DFT results

| crystal | space group | functional | result |
|---|---|---|---|
| SrCaAl2Si2O8F2 | C2 | DFT (PBEsol) | volume of the conventional unit cell 355.1 Å³; number of formula units Z 2 |
| TaW2 | Fmmm | DFT (PBE) | unit cell volume 199.3 Å³; number of atoms in the cell 12 |
| Cd3Zn2Se4Te | R3m | DFT (PBEsol) | unit cell volume (hexagonal axes) 806.3 Å³; number of atoms in the cell 30; volume per atom 26.88 Å³ |
| Ba4Nb5O11 | P4/mmm | r2SCAN meta-GGA | conventional cell volume 303.0 Å³; number of atoms in the cell 20; volume per atom 15.15 Å³ |